Calculations on Zn6TiO8 [Fm-3m] with r2SCAN yield a unit cell volume (60 atoms) of 619.5 Å³. With r2SCAN+rVV10, we obtain for KCu3Cl4 [I-42m] a volume of the conventional unit cell (Z = 2) of 329.9 Å³ and a volume per atom of 20.62 Å³. Calculations on SnPbSi3CGe4 [Cm] with PET-MAD-S 1.6 (machine-learned potential) yield a unit-cell volume of 431.7 Å³ and a number of formula units Z of 2. With r2SCAN+D3(BJ), we obtain for 3R-tantalum(IV) sulfide [R3m] a unit cell volume (hexagonal axes, 9 atoms) of 174.8 Å³. With r2SCAN, we obtain for ScPdZnSn [F-43m] a unit cell volume of 284.1 Å³ and a number of atoms in the cell of 16. Calculations on CuAsSe2 [P-4m2] with AM05 (remark: doubtful: it relaxed to a cell whose proportions differ from the given one's by over 8%) yield a cell volume of 98.12 Å³ and a number of atoms in the cell of 4. With MACE-MPA-0 (machine-learned potential), we obtain for W3Mo2Ru [Amm2] a volume of the unit cell of 186.2 Å³ and a number of formula units Z of 2. Calculations on Mo3Al [Fm-3m] with r2SCAN yield a volume of the conventional unit cell of 245.4 Å³ and a number of atoms in the cell of 16. Calculations on Sc4AgGa2In [R-3m] with MACE-MPA-0 (machine-learned potential) yield a volume of the unit cell (hexagonal axes, Z = 3) of 487.7 Å³ and a volume per atom of 20.32 Å³. Calculations on Ta3Ru [Immm] with optB86b-vdW yield a unit cell volume (Z = 2) of 133.9 Å³. Calculations on LiFe6P4 [P-6m2] with PBE yield a cell volume V of 125.1 Å³ and a number of atoms in the cell of 11. Calculations on TaMo2Pt [P42/mmc] with EAM (force field) yield a volume of the conventional unit cell of 132.6 Å³, a number of atoms in the cell of 8 and a volume per atom of 16.58 Å³. With PBEsol, we obtain for ZrNb2C2 [Immm] a unit-cell volume (Z = 2) of 138.3 Å³. With PBEsol, we obtain for MgAg2SnSe4 [P-42m] a unit cell volume (Z = 1) of 213.7 Å³ and a volume per atom of 26.71 Å³. Calculations on AcMg6Zn4 [P-6m2] with r2SCAN yield a cell volume (11 atoms) of 231.4 Å³. Calculations on TiNbN [P4/nmm] with r2SCAN yield a unit-cell volume (6 atoms) of 76.57 Å³. Calculations on HfTaMo2C4 [Cmmm] with MS0 yield a unit cell volume of 174.7 Å³ and a number of formula units Z of 2. Calculations on TiO2 [P3221] with PBEsol yield a unit cell volume (9 atoms) of 176.7 Å³. With r2SCAN, we obtain for LiPa2TaO8 [P-42m] a unit cell volume of 145.3 Å³ and a number of formula units Z of 1. Calculations on Ga7N3As3P [R3m] with LDA yield a volume of the unit cell (hexagonal axes, 42 atoms) of 708.9 Å³ and a volume per atom of 16.88 Å³. Calculations on In4Ga2P3As3 [Cm] with PBEsol yield a cell volume of 597.2 Å³, a number of formula units Z of 2 and a volume per atom of 24.88 Å³. With r2SCAN, we obtain for CdZn2SeTe2 [Imm2] a unit cell volume (Z = 2) of 343.3 Å³ and a volume per atom of 28.61 Å³. Calculations on Hf2WSi2 [P4/mbm] with r2SCAN yield a unit cell volume of 165.1 Å³ and a number of formula units Z of 2. Calculations on Li3HSe [Pm-3m] with r2SCAN yield a conventional cell volume of 60.90 Å³ and a number of atoms in the cell of 5.